U₂Si (Pnma)
functional: r²SCAN
cell volume V (12 atoms): 252.5 Å³

YScTiO₅ (Pbam)
functional: r²SCAN
cell volume V: 380.8 Å³
number of atoms in the cell: 32

chromium trihydride (Pm3̄m)
functional: r²SCAN
remark: doubtful
cell volume V: 21.37 Å³
number of formula units Z: 1

Rb₂CF₆ (I4̄2m)
functional: GGA-PBE
cell volume V: 381.1 Å³
number of atoms in the cell: 18

NbS₂ICl (Cm)
functional: r2SCAN+rVV10
cell volume V: 514.4 Å³
number of atoms in the cell: 20

Ba2Mg6Sn3 (P-62m)
functional: r²SCAN
cell volume V (Z = 1): 327.5 Å³

Fe₂Co (I4/mmm)
functional: r²SCAN
cell volume V (6 atoms): 69.12 Å³

Be₁₃Al₂Si₁₃P₂₈ (P1)
functional: LAK
cell volume V: 963.8 Å³
number of formula units Z: 1